Simulation summary

Crystal & Symmetry & System & Method & Result & lab value \\
\hline
orthorhombic Cu₅AuZn₇ & #44 & - & DFT (r2SCAN) & ⟨q_Bader⟩(Cu) -0.19 e; ⟨q_Bader⟩(Au) -0.49 e; ⟨q_Bader⟩(Zn) 0.20 e & - \\
Mo2WGe2 & P4/mbm & on the lattice of Ti2WGe2 & r²SCAN+SOC & D(E) averaged from about 0.2 eV below to about 0.2 eV above EF 0.734 states/eV per atom & - \\
hexagonal Zr₃PtAl₃Ge₂ & #189 & - & DFT (r2SCAN) & density of states at the Fermi energy including spin-orbit interaction 0.65 per eV per atom & - \\
monoclinic gallium sesquiselenide & #12 & - & r²SCAN+rVV10 & calculated min. direct gap 1.60 eV & Ga2Se3 (α, sphalerite, F-43m): smallest direct gap 2.1 eV \\
orthorhombic AlSi₂C₂N & #36 & - & DFT (r2SCAN) & bulk modulus K 221 GPa & - \\
trigonal SiO₂(011̄1) grown on orthorhombic GeS(100) & - & - & r²SCAN+rVV10 & minimum interfacial distance 1.82 Å & - \\
tetragonal MgHfZr₆ & #123 & - & DFT (r2SCAN) & modulus of the hafnium nuclear quadrupole coupling e²Qq/h 757 MHz; highest nuclear quadrupole resonance frequency of hafnium 162 MHz & - \\
trigonal Pt₇Ni₂ & #162 & +0.8% biaxial strain in the (11-20) plane & DFT (PBEsol) & frequency of the lowest Γ-point optical mode (negative values denote imaginary frequencies) 64.06 cm-1 & - \\
orthorhombic SrCaAl₄O₈ & #44 & - & DFT (r2SCAN) & number of electrons in occupied 3p states per Al atom 0.7; barycentre of the filled part of the Al 3p band referenced to the valence band edge Ev -2.94 eV; number of electrons in occupied 2p states per O atom 5.3; barycentre of the filled part of the O 2p band referenced to the valence band edge Ev -1.87 eV & - \\
Zr5Ga & P4/mmm & - & DFT (PBEsol) & frequency of the lowest Γ-point optical mode (negative values denote imaginary frequencies) 63.32 cm-1 & - \\
PbCl2F & I4/mmm & - & HSEsol & average electron effective mass 0.28 mₑ & - \\
monoclinic In₂V₃Cl₈ & #12 & - & r²SCAN+U+rVV10 & net magnetic moment μ 0.0 μB per atom & - \\